Simulation summary

At the r2SCAN level, NiCrN₂ [I-42d, #122] shows an average interband contribution to Im(ε) in the 800–2500 nm range of 24.

According to r2SCAN+U shifted to the HSE06 gap, Y₂Ni₂O₇ [Fd-3m, #227] has a zero-frequency electronic refractive index of 2.95, an ion-clamped dielectric constant of 8.69, an index of refraction n for 589 nm light of 3.93, an energy at which direct absorption first reaches 1 per micrometre of 1.83 eV, a calculated absorption threshold measured from the band-gap energy of 0.01 eV and an energy at which direct absorption first reaches 10 per micrometre of 2.25 eV.

At the r2SCAN level, NiPtAu2 [R3m] shows an unsigned on-site spin magnetic moment (Ni, w/ SOC) of 1.04 μB and an unsigned on-site spin magnetic moment (Pt, w/ SOC) of 0.26 μB.

At the r2SCAN with HSE06 band edges level, interstitial In in In6TeO12 [R-3] (in the growth that favours it most) (remark: further charges may be stable) shows a charge-state +3 formation energy (E_F at the VB maximum) of -3.14 eV, a charge-state +1 formation energy (E_F at the VB maximum) of 2.42 eV and a charge-state 0 formation energy (E_F at the VB maximum) of 5.28 eV.

At the r2SCAN level, La3Rh2Ag2Si4 [Immm] shows a mean Bader atomic volume of lanthanum of 21.8 Å^3, a mean Bader atomic volume of rhodium of 19.6 Å^3, a mean Bader atomic volume of silver of 23.3 Å^3 and a mean Bader atomic volume of silicon of 18.9 Å^3.

At the PET-OMat-S (machine-learned potential) level, HfRh6Ga [P4/mmm] (remark: without LO-TO splitting) shows a highest optical phonon frequency at Γ of 210 1/cm.

At the r2SCAN level, Ti6CN2 [P42/mnm] shows a real part of the dielectric function at 633 nm of 4.5 and an imaginary permittivity ε″ at 633 nm of 17.

At the r2SCAN+rVV10 level, Cs₂SeI₄ [I4/mmm, #139] shows a rigidity modulus of 5.7 GPa, a modulus of elasticity in tension of 14.2 GPa, a Poisson's ratio of 0.25, a mass per unit volume of 4.07 g/cc, a B of 9.7 GPa and a universal elastic anisotropy (A_U) of 0.28.

According to MACE-MPA-0+D3(BJ) (machine-learned potential), InAl₂As₃ [Cm, #8] (Cm ordered phase) has a G_H of 28.63 GPa, a Young's modulus E in the Hill approximation of 76.28 GPa, a highest phonon frequency at q = 0 for the cell used in the calculation of 355.8 1/cm, an energy relative to the Cc ordering of 7.552 meV atom⁻¹, an isotropic Poisson ratio (VRH) of 0.332 and a H_V (empirical estimate) of 4.323 GPa.

According to r2SCAN shifted to the HSE06 gap + SOC, K₂Pb₃(CO₃)₃F₂ [P6₃/mmc, #194] has a n_⊥c (λ = 589 nm) of 1.99 and an index of refraction along c at a wavelength of 589 nm of 1.78.

According to r2SCAN, CaMg₂NAs [P4/mmm, #123] has a formation energy per atom of -1.02 eV/atom.

According to r2SCAN, CaY₂Pd₃Al₃ [Amm2, #38] has a wavelength of the reflectance dip of 460 nm and a reflectance at the dip minimum of 42 %.

At the r2SCAN+U+rVV10 level, KZnMnBr5 [C2/c] shows an AFM ordering temperature (T_N) of 13 K, a molecular-field ordering temperature of 40 K, a Curie-Weiss temperature θ_CW of -43 K, a bandwidth of spin-wave excitations of 4.3 meV, a highest magnon speed of 3.0 km s⁻¹ and a minimum spin-wave velocity of 0.73 km s⁻¹.

According to r2SCAN, Li₃PdPu₂Se₆ [C2/m, #12] has a closest Pd–Se contact distance of 2.54 Å, a closest Li–Se contact distance of 2.71 Å and a closest Pu–Se contact distance of 2.89 Å.

According to r2SCAN+rVV10, Ba₂GeTe₂F₂ [P-4m2, #115] has a Ba-site V_zz of 5.76 ×10²¹ V/m², an electric field gradient asymmetry η at the barium nucleus of 0.21, a Ba NQCC (absolute value) of 32.9 MHz, a highest zero-field quadrupole resonance frequency of the Ba nuclei of 16.6 MHz, a Ge-site V_zz of -1.14 ×10²¹ V/m² and an electric field gradient asymmetry η at the germanium nucleus of 0.00.

At the HSE06 level, the complex formed by Si replacing Ga and Si replacing Ga (Si_Ga–Si_Ga) in CuAu-I ordered In₀.₅Ga₀.₅As [P-4m2, #115] (atomically ordered alloy) (remark: Si_Ga–Si_Ga(+2) can rearrange into a lower defect) shows an E_b (Si_Ga⁺ + Si_Ga⁺ → (Si_Ga–Si_Ga)²⁺, isolated defects minus complex) of -0.30 eV.

According to r2SCAN + SOC, Cu₂ZnGeTe₃S [Cm, #8] (remark: The undoped crystal's own electrons and holes change the coefficient by 10 μV/K or more up to 10¹⁹ per cm³ at 300 K, up to 10²⁰ at 600 K and up to 10²⁰ at 900 K, and the second set's often at heavier doping and lower temperature too. Those values, of which some even have their sign reversed, hang on the overlap, and on giving electrons and holes the same relaxation time. r2SCAN can close a real gap. HSE06 gives these bands a gap of 0.41 eV) has an undoped σ/τ along the least conducting axis at 300 K of 1.5 ×10¹⁸ per Ω m s, an undoped σ/τ along the least conducting axis at 600 K of 2.9 ×10¹⁸ per Ω m s and an undoped σ/τ along the least conducting axis at 900 K of 5.0 ×10¹⁸ per Ω m s.

According to HSE06, the Cd₂SnGeP₄ (101) surface [I-4, #82] (half a plane of P termination above Cd, P and Sn, from the bulk band edges) has an E_vac − E_VBM of 5.04 eV.

According to r2SCAN, Sr3Au4Sn2 [C2/m] has a C_abs/V of a small sphere in water (400–700 nm) of 25 μm²/μm³ and a C_abs/V of a small sphere in water (700–1350 nm) of 6.8 μm²/μm³.

At the r2SCAN with HSE06 band edges level, O vacancy in K2Zr(BO3)2 [R-3m] shows a ZPL (h⁺ capture at q = +1) of 2.76 eV, a reorganisation energy λ for hole capture by a centre of charge +1 of 2.13 eV, a mean phonon energy ħω for hole capture at q = +1 of 82 meV, a lower limit of the Huang-Rhys parameter for hole capture at q = +1 of 25.9 and a classical energy barrier for hole capture by multiphonon emission at charge +1 of 0.05 eV.

According to r2SCAN, Sr3Ga2P4 [C2/c] has an average on-site force constant of Sr of 72 N/m, an average on-site force constant of Ga of 132 N/m and an average on-site force constant of P of 121 N/m.

At the r2SCAN level, Zr2Pt2GaBi [I-42d] (remark: signs depend on the cell's orientation) shows an electro-optic coefficient r41 of -1.58 pm/V and an electro-optic coefficient r63 of -1.52 pm/V.

According to MS-PBEl, MoNb₆Au [Amm2, #38] has a density of states within about 0.2 eV of the Fermi energy of 0.819 states/eV per atom.

At the r2SCAN level, BaHg(SeO₃)₂ [R-3, #148] shows an electron band mass of 1.30 mₑ.

At the r2SCAN level, Ca2PdGe [Amm2] shows an elastic stiffness constant C11 of 52.0 GPa, an elastic stiffness constant C12 of 34.5 GPa, an elastic stiffness constant C13 of 48.3 GPa, an elastic stiffness constant C22 of 61.4 GPa, an elastic stiffness constant C23 of 34.0 GPa and an elastic stiffness constant C33 of 85.4 GPa.

At the r2SCAN+U level, Ca₂MnV₂O₈·2H₂O [P-1, #2] shows an effective density of states for holes at T = 300 K of 1.4e+20 cm^-3, an E(VB) − E(VB−1) in the spin channel of the valence-band maximum of 0.52 eV and an energy spacing ΔE between the α- and β-spin valence-band tops of 1.63 eV.

According to r2SCAN, Y2BiIrO8 [Cmmm] (at 600 K) has a frequency at 50% cumulative lattice thermal conductivity for 100 nm grains of 78 1/cm and a frequency at 90% cumulative lattice thermal conductivity for 100 nm grains of 212 1/cm.

At the PBEsol level, the SrCa₂Ga₂ (100) surface [P4/mbm, #127] (12.3 Å thick film) shows a γ_surf of 0.68 J m⁻².

According to r2SCAN, YScAl₂ [Fm-3m, #225] has a bare intraband plasma frequency ħω_p of 3.30 eV, a lowest bulk plasmon energy of 14.12 eV, an absorptance averaged over the solar spectrum in the opaque limit of 43 %, a light transmittance τ_v of a 10 nm layer of 16 % and an average interband contribution to Im(ε) in the 800–2500 nm range of 21.

At the G0W0@r2SCAN (with r2SCAN's spin-orbit coupling added) level, AlAsO₃ [R-3, #148] shows a calculated minimum direct band gap (G0W0+SOC) of 7.02 eV and a calculated offset of the smallest direct gap above the band gap in G0W0 with SOC of 0.53 eV.

According to r2SCAN+rVV10, CdP [Pbca, #61] has a magnetic moment per atom of 0.00 μB per atom.

At the HSE06 level, RbTl₂VBr₆ [R-3, #148] shows a maximum absolute local magnetic moment on V (atomic-sphere integration) of 1.84 μB.